At the PBE level, Hf2Ni2Sn (space group P42/mnm) shows a total magnetic moment of 0.00 μB/formula unit.
At the PBEsol level, YMn2SiP (space group I4mm, no. 107) (remark: another spin order may be lower) shows a total magnetic moment of 3.25 μB/formula unit.
According to r²SCAN, GdPtHg (space group P-62m, no. 189) has a total magnetic moment of 7.45 μB/formula unit.
At the r²SCAN level, Na3Mg2Al2F13 (space group Cm, no. 8) shows a total magnetic moment of 0.00 μB/formula unit.
According to r2SCAN+U, Rb3MoO5 (space group I4/mcm, no. 140) (remark: the magnetic order is undecided) has a total magnetic moment of 1.00 μB/formula unit.
According to r²SCAN, ordered inverse spinel zinc orthotitanate has a total magnetic moment of 0.00 μB/formula unit.
According to RPBE, Co2VGa (space group Fm-3m) has a total magnetic moment of 2.0 μB/formula unit.
According to r²SCAN, Zr2Fe2Co15 (space group R-3m) has a total magnetic moment of 29.17 μB/formula unit.
At the PBEsol level, EuZnCuGa2 (space group I212121) (remark: another spin order may be lower) shows a total magnetic moment of 6.84 μB/formula unit.
According to r2SCAN0, Rb2LiCrI6 (space group P-3m1, no. 164) (remark: other calculations of this phase find no net moment) has a total magnetic moment of 3.0 μB/formula unit.
At the r²SCAN level, LaNi4Ag (space group F-43m, no. 216) shows a total magnetic moment of 1.48 μB/formula unit.
At the r²SCAN level, La2Ni (space group C2/m) shows a total magnetic moment of 0.42 μB/formula unit.
According to PBE, FeScSbO6 (space group P-31c, no. 163) has a total magnetic moment of 2.00 μB/formula unit.
At the PBE level, GdPdN (space group P4/nmm) shows a total magnetic moment of 6.92 μB/formula unit.
At the r2SCAN+rVV10 level, ZnTiNb2O8 (space group C2/c) shows a total magnetic moment of 0.00 μB/formula unit.
According to LDA, SbFeO3 (space group R3m) (remark: other calculations of this phase find no net moment) has a total magnetic moment of 2.47 μB/formula unit.
According to r2SCANh, rock-salt niobium carbide (space group Fm-3m, no. 225) has a total magnetic moment of 0.00 μB/formula unit.
According to PBEsol, Ni5Pd30B4 (space group I4/m, no. 87) (remark: the magnetic order is undecided) has a total magnetic moment of 7.28 μB/formula unit.
According to PBEsol, KTiTaO5 (space group Pnma, no. 62) has a total magnetic moment of 0.00 μB/formula unit.
According to r2SCAN+U, LiV2O5F (space group Cm, no. 8) has a total magnetic moment of 0.00 μB/formula unit.
According to r2SCANh, PdTi7Si16O48 (space group P1, no. 1) has a total magnetic moment of 0.00 μB/formula unit.
At the PBEsol level, MoCo4Pt (space group F-43m, no. 216) shows a total magnetic moment of 2.88 μB/formula unit.
At the r2SCAN+rVV10 level, Ga3Te4I (space group C2, no. 5) shows a total magnetic moment of 0.00 μB/formula unit.
At the r2SCAN+rVV10 level, Sr3GaN3 (space group P2_1/c, no. 14) shows a total magnetic moment of 0.00 μB/formula unit.